Formula	Symmetry	Method	Remark	Magnetic moment [μB/formula unit]
AlPtCoMn	F-43m, No. 216	PBEsol	-	5.0
AgCsF5	Cmmm, No. 65	r²SCAN	-	0.00
Pd2RhTh	Cmcm, No. 63	r²SCAN	-	0.00
Y2Ge2O7	P2_1/c, No. 14	r²SCAN	-	0.00
CuMnThGe2	Cmme, No. 67	r²SCAN	-	3.33
Co2ZnGe	Fm-3m	r²SCAN	-	0.00
Cu9CrSc2	P4/mmm, No. 123	AM05	another spin order may be lower	4.37
TaBeB4	Cmmm	r²SCAN	-	0.00
Ni7Fe	P-6m2, No. 187	HSE06	-	8.44
Fe2MnSi3	Cmmm, No. 65	r²SCAN	-	4.91
CuLa15O24	C2, No. 5	HSEsol	-	0.00
TmCaBC2	I4mm, No. 107	r²SCAN	4f moments left out	0.00
GaAuBaSe3	P4cc, No. 103	r2SCAN+rVV10	-	0.00
L12 Ni3Fe	-	LDA	-	4.80
Co3Sc2Si	P6_3/mmc, No. 194	PBEsol	-	0.00
HgCu2GeSeS3	Pmn2_1, No. 31	r²SCAN	-	0.00